| Formula | Symmetry | Method | Result |
|---|---|---|---|
| Ca6 Cu1 Ga5 | Cmmm | DFT (r2SCAN) | main component Vzz of the EFG tensor at Cu -0.86 ×10²¹ V/m²; EFG asymmetry (Cu) 0.05; Cu NQCC (absolute value) 4.60 MHz; highest NQR transition frequency for Cu 2.30 MHz |
| As3 Ca1 Sr1 Zn2 | C2/m | DFT (r2SCAN) | main component Vzz of the EFG tensor at Sr 1.29 ×10²¹ V/m²; EFG asymmetry (Sr) 0.90; Sr NQCC (absolute value) 9.53 MHz; highest NQR transition frequency for Sr 1.48 MHz; main component Vzz of the EFG tensor at Ca 0.56 ×10²¹ V/m²; EFG asymmetry (Ca) 0.41 |
| Ca3Pd9AuB2 | P-3m1 | DFT (r2SCAN) | main component Vzz of the EFG tensor at B -0.15 ×10²¹ V/m²; EFG asymmetry (B) 0.00; B NQCC (absolute value) 0.152 MHz; highest NQR transition frequency for B 0.076 MHz |
| K3PaGe2O8 | P-3m1 | DFT (r2SCAN) | main component Vzz of the EFG tensor at Pa 4.56 ×10²¹ V/m²; EFG asymmetry (Pa) 0.00; main component Vzz of the EFG tensor at Ge -13.5 ×10²¹ V/m²; EFG asymmetry (Ge) 0.00; Ge NQCC (absolute value) 63.8 MHz; highest NQR transition frequency for Ge 10.6 MHz |